Calculations on ScIrSi3 (I4mm) with PET-MAD-S 1.6 (machine-learned potential) yield a lowest optical phonon at the zone centre (negative if imaginary) of 108.7 cm⁻¹. With PBEsol, we obtain for TiSi (Cmmm) (+2% uniaxial strain along [010]) a lowest optical phonon at the zone centre (negative if imaginary) of 123.8 cm⁻¹.